Calculated properties

Q: What does PET-MAD-S 1.6 (machine-learned potential) give for RbAlSbH (space group R3m)?
A: The elastic constant C44 is 14.02 GPa, the Poisson's ratio (Hill average) is 0.241, the longitudinal speed of sound in a polycrystal is 3.789 km/s, the transverse speed of sound in a polycrystal is 2.213 km/s and the elastic Debye temperature is 242.1 K.

Q: What does PET-OMat-S (machine-learned potential) give for tetragonal Sc₂MnIr₂NiAl₂ (space group P-4m2, tetragonal)?
A: The elastic constant C44 is 83.53 GPa, the Poisson's ratio (Hill average) is 0.361, the longitudinal speed of sound in a polycrystal is 4.632 km/s, the transverse speed of sound in a polycrystal is 2.159 km/s and the elastic Debye temperature is 293.3 K.

Task: estimate the SevenNet-l3i5 (machine-learned potential) result for tetragonal MgCd₄STe₄ (space group I-4m2, tetragonal) (at the lattice parameters of MgHg₄STe₄).
Answer: elastic constant C44 17.07 GPa, Poisson's ratio (Hill average) 0.335, longitudinal speed of sound in a polycrystal 3.207 km/s, transverse speed of sound in a polycrystal 1.598 km/s and elastic Debye temperature 164.1 K

Q: What does PET-MAD-S 1.6 (machine-learned potential) give for In6AlAs7 (space group I-4m2)?
A: The elastic constant C44 is 35.62 GPa, the Poisson's ratio (Hill average) is 0.302, the Vickers hardness (empirical estimate) is 3.954 GPa, the longitudinal speed of sound in a polycrystal is 4.159 km/s, the transverse speed of sound in a polycrystal is 2.214 km/s and the elastic Debye temperature is 243.9 K.

Task: estimate the PET-OMat-S (machine-learned potential) result for Pt3Cd (space group P-6m2).
Answer: elastic constant C44 31.10 GPa, Poisson's ratio (Hill average) 0.396, longitudinal speed of sound in a polycrystal 3.697 km/s, transverse speed of sound in a polycrystal 1.532 km/s and elastic Debye temperature 202.8 K

Q: What does DFT (PBEsol) give for tetragonal Ca₂NiAuN (space group P4/mmm, tetragonal)?
A: The elastic constant C44 is 38.11 GPa, the Drude plasma energy (mean over directions) is 3.151 eV, the Drude plasma energy (in the basal plane) is 2.561 eV, the Drude plasma energy (along c) is 4.083 eV, the resistivity times mean free path, ρλ (mean over directions) is 23.56 10⁻¹⁶ Ω m² and the resistivity times mean free path, ρλ (in the basal plane) is 36.86 10⁻¹⁶ Ω m².

Q: What does MACE-MPA-0 (machine-learned potential) give for tetragonal Ni₈CuAg (space group P4/m, tetragonal)?
A: The elastic constant C44 is 109.8 GPa, the Poisson's ratio (Hill average) is 0.321, the longitudinal speed of sound in a polycrystal is 5.421 km/s, the transverse speed of sound in a polycrystal is 2.786 km/s and the elastic Debye temperature is 409.5 K.

Task: estimate the PET-OMat-S (machine-learned potential) result for Rb3Cs3Cd6AsP5 (space group P31m).
Answer: elastic constant C44 10.75 GPa, Poisson's ratio (Hill average) 0.220, longitudinal speed of sound in a polycrystal 3.258 km/s, transverse speed of sound in a polycrystal 1.952 km/s and elastic Debye temperature 200.6 K

Q: What does Stillinger-Weber (force field) give for rhombohedral CdHg₂Zn₂S₅ (space group R3m, rhombohedral)?
A: The elastic constant C44 is 26.41 GPa, the Poisson's ratio (Hill average) is 0.329, the longitudinal speed of sound in a polycrystal is 4.582 km/s, the transverse speed of sound in a polycrystal is 2.314 km/s and the elastic Debye temperature is 272.4 K.

Q: What does PET-OMat-S (machine-learned potential) give for tetragonal Ta₂SiP (space group P4mm, tetragonal)?
A: The elastic constant C44 is 50.11 GPa, the Poisson's ratio (Hill average) is 0.306, the longitudinal speed of sound in a polycrystal is 4.845 km/s, the transverse speed of sound in a polycrystal is 2.562 km/s and the elastic Debye temperature is 340.3 K.

Q: What does SevenNet-l3i5 (machine-learned potential) give for tetragonal MnCo₂Pt (space group P4/mmm, tetragonal)?
A: The elastic constant C44 is 115.2 GPa, the Poisson's ratio (Hill average) is 0.253, the longitudinal speed of sound in a polycrystal is 4.625 km/s, the transverse speed of sound in a polycrystal is 2.659 km/s and the elastic Debye temperature is 377.6 K.

Q: What does PET-OMAD-S (machine-learned potential) give for trigonal GaAlAsSb (space group P3m1, trigonal)?
A: The elastic constant C44 is 25.36 GPa, the Poisson's ratio (Hill average) is 0.272, the Vickers hardness (empirical estimate) is 4.510 GPa, the longitudinal speed of sound in a polycrystal is 4.476 km/s, the transverse speed of sound in a polycrystal is 2.506 km/s and the elastic Debye temperature is 281.7 K.

Q: What does DFT (r2SCAN) give for cubic MgTiRhGa (space group F-43m, cubic)?
A: The elastic constant C44 is 102.6 GPa and the Poisson's ratio (Hill average) is 0.330.

Q: What does PET-OMat-S (machine-learned potential) give for tetragonal NiAgCu₂ (space group I4/mmm, tetragonal)?
A: The elastic constant C44 is 67.41 GPa, the Poisson's ratio (Hill average) is 0.364, the longitudinal speed of sound in a polycrystal is 4.562 km/s, the transverse speed of sound in a polycrystal is 2.109 km/s and the elastic Debye temperature is 301.1 K.

Task: estimate the PET-OMat-S (machine-learned potential) result for hexagonal Zr₄InSiC₂ (space group P-6m2, hexagonal).
Answer: elastic constant C44 76.78 GPa, Poisson's ratio (Hill average) 0.243, longitudinal speed of sound in a polycrystal 5.952 km/s, transverse speed of sound in a polycrystal 3.469 km/s and elastic Debye temperature 442.4 K

Q: What does DFT (PBEsol) give for rhombohedral InGa₇Sb₈ (space group R3m, rhombohedral)?
A: The elastic constant C44 is 25.67 GPa, the Poisson's ratio (Hill average) is 0.262, the Vickers hardness (empirical estimate) is 4.266 GPa, the longitudinal speed of sound in a polycrystal is 3.957 km/s, the transverse speed of sound in a polycrystal is 2.248 km/s and the elastic Debye temperature is 241.4 K.